{"compound": "C42H18F8O4", "space_group": "P-1", "method": "r2SCAN+rVV10", "2p-projected electron count per C site in the occupied bands": 2.6, "mean energy of the filled carbon 2p states measured from the valence band edge [eV]": -5.53, "1s-projected electron count per H site in the occupied bands": 0.7, "mean energy of the filled hydrogen 1s states measured from the valence band edge [eV]": -6.25, "2p-projected electron count per O site in the occupied bands": 4.5, "mean energy of the filled oxygen 2p states measured from the valence band edge [eV]": -3.84}
{"compound": "Cr4GaC2As", "space_group": "P-6m2", "method": "r2SCAN", "plasma energy [eV]": 2.57, "√⟨v_F²⟩ [×10⁵ m/s]": 2.88, "ρλ [×10⁻¹⁶ Ω m²]": 23.7, "ω_p,min [eV]": 2.13, "plasma frequency along the direction where it is highest [eV]": 2.76, "electrical resistivity times electron mean free path (ρ·λ) for transport along the best axis [×10⁻¹⁶ Ω m²]": 20.0}
{"compound": "Hf2ZrTiN2", "space_group": "P2/m", "system": "2 + 2 superlattice", "method": "PBEsol", "average DOS within approximately ±0.4 eV of the Fermi level [states/eV per atom]": 0.759}
{"compound": "HfRhNiZn", "space_group": "I-4m2", "system": "point defect Zr(Hf), 1/8 substitution", "method": "r2SCAN+SOC", "substitutional energy [eV]": 0.1}
{"compound": "CaPdAl9", "space_group": "P6_3/mmc", "method": "r2SCAN", "interband part of Im ε(ω) at a photon energy of 3 eV": 17, "interband part of Im ε(ω) at a photon energy of 5 eV": 3.4}
{"compound": "amorphous Na2Si2O5", "system": "Cr on Si's site", "method": "HSE06", "remark": "this method missed its lab check; a learned potential made the glass; HSE06 spreads holes too much in silica", "standard deviation over sites of the vertical charge transition level above the VBM, charge +1 to 0 [eV]": 0.64, "standard deviation over sites of the vertical charge transition level above the VBM, charge -1 to 0 [eV]": 0.61, "standard deviation over sites of the vertical charge transition level above the VBM, charge -2 to -1 [eV]": 0.59}
{"compound": "C12H8O4", "space_group": "P-1", "method": "r2SCAN+rVV10", "a-axis hole effective mass [mₑ]": 2.5, "effective hole mass along a direction 3 degrees from the crystallographic b axis [mₑ]": 43}
{"compound": "Ag2CuSnS4", "space_group": "I-4", "method": "r2SCAN", "interband part of Im ε(ω) at a photon energy of 0.5 eV": 17, "interband part of Im ε(ω) at a photon energy of 0.75 eV": 7.3, "interband part of Im ε(ω) at a photon energy of 1 eV": 3.0, "interband part of Im ε(ω) at a photon energy of 1.25 eV": 1.3, "interband part of Im ε(ω) at a photon energy of 1.5 eV": 0.86, "interband part of Im ε(ω) at a photon energy of 2 eV": 1.1}